Task: estimate the PBEsol+DMFT result for RuCoCu2Al5 (#44).
Answer: electronic specific-heat coefficient γ 20.664 mJ/(mol K²)

Q: What does PBEsol+DMFT give for a (001)-oriented surface of CoGa2Al6 (#71) (12.4-Å-thick slab)?
A: The electronic specific-heat coefficient γ is 10.278 mJ/(mol K²).

Task: estimate the PBEsol+DMFT result for Co2AgCu2 (#166).
Answer: electronic specific-heat coefficient γ 75.65 mJ/(mol K²)

Task: estimate the PBEsol+DMFT result for In4Pd4BiSb3 (#215).
Answer: electronic specific-heat coefficient γ 7.33 mJ/(mol K²)

Q: What does PBEsol+DMFT give for TaV4Ni (#65)?
A: The electronic specific-heat coefficient γ is 19.464 mJ/(mol K²).

Q: What does PBEsol+DMFT give for Ru3PtNi2 (#51)?
A: The electronic specific-heat coefficient γ is 26.940 mJ/(mol K²).

Task: estimate the PBEsol+DMFT result for Ta7Ni (#139) (4.5 GPa).
Answer: electronic specific-heat coefficient γ 12.952 mJ/(mol K²)

Q: What does PBEsol+DMFT give for ScTi2BiO6 (#107)?
A: The electronic specific-heat coefficient γ is 72.85 mJ/(mol K²).

Q: What does PBEsol+DMFT give for La3Ru2Ge3 (#12)?
A: The electronic specific-heat coefficient γ is 11.824 mJ/(mol K²).

Task: estimate the PBEsol+DMFT result for Tl2CuCl2Br2 (I4/mmm).
Answer: electronic specific-heat coefficient γ 14.462 mJ/(mol K²)

Task: estimate the PBEsol+DMFT result for Mg3MoN3 (#63).
Answer: electronic specific-heat coefficient γ 2.716 mJ/(mol K²)

Task: estimate the PBEsol+DMFT result for a (100)-oriented surface of FeIr2 (#12) (9.3-Å-thick slab) (remark: not the ground state).
Answer: electronic specific-heat coefficient γ 28.851 mJ/(mol K²)

Task: estimate the PBEsol+DMFT result for Ta6NiGe2 (#189).
Answer: electronic specific-heat coefficient γ 8.136 mJ/(mol K²)

Task: estimate the PBEsol+DMFT result for CaIrNiSi2 (I-4m2).
Answer: electronic specific-heat coefficient γ 7.470 mJ/(mol K²)

Q: What does PBEsol+DMFT give for VCoNi2 (#123)?
A: The electronic specific-heat coefficient γ is 4.200 mJ/(mol K²).

Task: estimate the PBEsol+DMFT result for WRu2Cu (#225).
Answer: electronic specific-heat coefficient γ 14.992 mJ/(mol K²)

Task: estimate the PBEsol+DMFT result for YFe2GeP (#107) (uniaxial [110] strain of -2.4%).
Answer: electronic specific-heat coefficient γ 8.780 mJ/(mol K²)

Task: estimate the PBEsol+DMFT result for KRh2P2 (#139).
Answer: electronic specific-heat coefficient γ 3.565 mJ/(mol K²)

Task: estimate the PBEsol+DMFT result for Cr3NAs (#140).
Answer: electronic specific-heat coefficient γ 22.295 mJ/(mol K²)

Task: estimate the PBEsol+DMFT result for Ba2NiO4 (#139).
Answer: electronic specific-heat coefficient γ 4.634 mJ/(mol K²)

Task: estimate the PBEsol+DMFT result for VB (#62).
Answer: electronic specific-heat coefficient γ 1.412 mJ/(mol K²)

Task: estimate the PBEsol+DMFT result for CaNiO2 (#123) (12 GPa).
Answer: electronic specific-heat coefficient γ 30.956 mJ/(mol K²)

Task: estimate the PBEsol+DMFT result for V4SiSb2 (#140).
Answer: electronic specific-heat coefficient γ 22.225 mJ/(mol K²)

Task: estimate the PBEsol+DMFT result for Na3VTe4 (#160) (4.5 GPa).
Answer: electronic specific-heat coefficient γ 0.680 mJ/(mol K²)

Q: What does PBEsol+DMFT give for MoSnS2Se2 (#12)?
A: The electronic specific-heat coefficient γ is 6.288 mJ/(mol K²).

Q: What does PBEsol+DMFT give for Zr2NbSb (P4/mmm)?
A: The electronic specific-heat coefficient γ is 6.288 mJ/(mol K²).

Task: estimate the PBEsol+DMFT result for LaRhNiSnAs (P4/nmm).
Answer: electronic specific-heat coefficient γ 7.455 mJ/(mol K²)

Q: What does PBEsol+DMFT give for a (0001) film of Ir4Co (about 11 Å thick ({111} on the underlying cubic axes), with Ru for the outermost Ir)?
A: The electronic specific-heat coefficient γ is 26.430 mJ/(mol K²).

Task: estimate the PBEsol+DMFT result for Mg2CoZn2Cu (#12).
Answer: electronic specific-heat coefficient γ 7.656 mJ/(mol K²)

Task: estimate the PBEsol+DMFT result for FeCo6Ge (P-6m2).
Answer: electronic specific-heat coefficient γ 64.376 mJ/(mol K²)

Task: estimate the PBEsol+DMFT result for YCo2Mg3 (#191).
Answer: electronic specific-heat coefficient γ 72.96 mJ/(mol K²)

Q: What does PBEsol+DMFT give for Ti2AlC (#166) (under biaxial strain of -1% in the (11-20) plane)?
A: The electronic specific-heat coefficient γ is 3.564 mJ/(mol K²).
When unstrained Ti2AlC (MAX phase, P63/mmc) is measured, the Sommerfeld coefficient is 4.6 mJ/(mol K²) (low-temperature heat capacity).